First-principles data

We ran r2SCAN on KNaNdNbO₅ in P4/nmm, #129 and found that its frequency of the highest polar LO mode is 850 cm^-1. We ran Meep, on r2SCAN on FeCo₅Al₄ in P4/mmm, #123 and found that its contrast for dense lines and spaces on the mask is 97.6 % and its mask's best-focus shift between two pitches is 5.7 nm. We ran HSE06 on Ti₅NbAl₂C₄ in P3m1, #156 and found that its near-Fermi-level density of states (DOS, window half-width ≈ 0.4 eV) is 0.251 states/eV per atom. When AgMg₂InSe₄ in I4̄2m, #121 is calculated with r2SCAN + spin-orbit coupling, the ratio of a-axis electrical conductivity to relaxation time at 900 K without doping is 0.00027 ×10¹⁸ per Ω m s and the relaxation-time-normalized electrical conductivity of the undoped crystal parallel to the c axis at 900 K is 0.00024 ×10¹⁸ per Ω m s.